According to PET-OMAD-S (machine-learned potential), hexagonal YPd2Si (space group P63/mmc) has a cell volume V of 141.0 Å³, a number of atoms in the cell of 8 and a volume per atom of 17.62 Å³.
At the r2SCAN level, hexagonal Sc2Ni3Zn (space group P63/mmc) shows a cell volume V of 168.6 Å³, a number of formula units Z of 2 and a volume per atom of 14.05 Å³.
At the HSE06 level, rhombohedral Pb3ZnS2Te2 (space group R3m) shows a cell volume V (hexagonal axes) of 865.5 Å³ and a number of formula units Z of 3.
At the PBE level, ReMn5Pt2 (space group P4/mmm) shows a cell volume V of 104.9 Å³, a number of formula units Z of 1 and a volume per atom of 13.11 Å³.
According to WC, TaNbN2 (space group P-3m1) has a cell volume V (12 atoms) of 128.6 Å³.
According to MACE-MPA-0 (machine-learned potential), orthorhombic Y3LuAg2O4 (space group Amm2) has a cell volume V of 367.9 Å³, a number of formula units Z of 2 and a volume per atom of 18.40 Å³.
At the r2SCAN level, tetragonal Sr3BN3 (space group P4/mmm) shows a cell volume V of 122.9 Å³, a number of formula units Z of 1 and a volume per atom of 17.55 Å³.
According to r2SCAN, stage-1 CsC8 has a cell volume V of 381.5 Å³ and a number of formula units Z of 3.